Calculated properties

KPbPtBr6 (P1) by r2SCAN+rVV10 => hole effective mass at 19° from the c* axis 2.5 m_e, hole effective mass along a direction 15° from [1−10] 4.2 m_e, hole effective mass along a direction 13° from [110] 43 m_e
hexagonal ScKS2 (P6_3/mmc, #194) by DFT (r2SCAN) => effective mass of holes in the a–b plane 0.56 m_e
monoclinic K4(H2P2O7)2·H2O (C2/c, #15) by DFT (r2SCAN) => hole effective mass along the c axis 7.2 m_e, b-axis hole mass m_h,b 9.8 m_e
Gd3BiO4Cl4 (Amm2) by DFT (r2SCAN) => hole effective mass along the c axis 1.2 m_e, effective mass of holes in the a direction 1.2 m_e, b-axis hole mass m_h,b 3.9 m_e
tetragonal HgLiPO4 (P-42_1m, #113) by DFT (r2SCAN) => effective mass of holes in the a–b plane 1.2 m_e
tungsten bronze-type Ta5CeK2O15 by r2SCAN+U => hole effective mass along the c axis 16 m_e
monoclinic Tl5BrF4 (C2/m, #12) by r2SCAN+rVV10 => hole effective mass along a direction 5° from [10−1] 0.57 m_e, b-axis hole mass m_h,b 0.84 m_e, hole effective mass along a direction 19° from [101] 1.9 m_e
monoclinic NbNa3O4 (C2/m, #12) by DFT (r2SCAN) => hole mass 18° off the c-axis 8.1 m_e, hole effective mass at 18° from the a* axis 17 m_e, b-axis hole mass m_h,b 23 m_e
tetragonal TmOI (P4/nmm, #129) by r2SCAN+rVV10 => effective mass of holes in the a–b plane 0.46 m_e, hole effective mass along the c axis 3.6 m_e
monoclinic C8H16Br4S2Te (P2_1/c, #14) by r2SCAN+rVV10 => m_h at 3° to [100] 2.1 m_e, b-axis hole mass m_h,b 6.4 m_e, hole effective mass at 3° from the c* axis 19 m_e
rhombohedral Ti2ZnMgO6 (R3, #146) by DFT (r2SCAN) => effective mass of holes in the a–b plane 3.1 m_e, hole effective mass along the c axis 2.6 m_e
orthorhombic SrCm2O4 (Cmcm, #63) by DFT (r2SCAN) => effective mass of holes in the a direction 4.7 m_e, hole effective mass along the c axis 8.3 m_e, b-axis hole mass m_h,b 24 m_e
SrLaAsO (Pmc21) by r2SCAN+rVV10 => effective mass of holes in the a direction 0.16 m_e, hole effective mass along the c axis 0.60 m_e
FrCu3SeS (P3m1) by r2SCAN+rVV10 => effective mass of holes in the a–b plane 0.73 m_e, hole effective mass along the c axis 2.3 m_e
RbBiF4 (Pmmn) by DFT (r2SCAN) => effective mass of holes in the a direction 1.8 m_e, b-axis hole mass m_h,b 3.6 m_e
monoclinic NpTl4Se4 (C2/m, #12) by r2SCAN+rVV10 => m_h at 12° to [100] 0.46 m_e, b-axis hole mass m_h,b 0.58 m_e, hole effective mass at 12° from the c* axis 2.1 m_e
monoclinic RuNa4N3 (Cc, #9) by DFT (r2SCAN) => b-axis hole mass m_h,b 6.8 m_e, m_h at 12° to [100] 40 m_e
tetragonal SnZnTl2S4 (I-42m, #121) by r2SCAN+rVV10 => effective mass of holes in the a–b plane 0.45 m_e, hole effective mass along the c axis 3.4 m_e
rhombohedral CsCmS2 (R-3m, #166) by r2SCAN+rVV10 => effective mass of holes in the a–b plane 0.76 m_e, hole effective mass along the c axis 15 m_e
CsSrBr2Cl (P4/mmm) by r2SCAN+rVV10 => effective mass of holes in the a–b plane 1.3 m_e
tetragonal In2TlKTe4 (I422, #97) by r2SCAN+rVV10 => effective mass of holes in the a–b plane 0.67 m_e, hole effective mass along the c axis 1.6 m_e
tetragonal Ca3Tl4F10 (I4/mmm, #139) by DFT (r2SCAN) => effective mass of holes in the a–b plane 1.6 m_e
orthorhombic Au2S (Cmcm, #63) by DFT (r2SCAN) => effective mass of holes in the a direction 0.39 m_e, b-axis hole mass m_h,b 0.84 m_e, hole effective mass along the c axis 3.1 m_e
monoclinic Th2BaS5 (P2_1/c, #14) by r2SCAN+rVV10 => b-axis hole mass m_h,b 0.72 m_e, hole effective mass along a direction 13° from [101] 1.0 m_e, m_h at 22° to [100] 1.3 m_e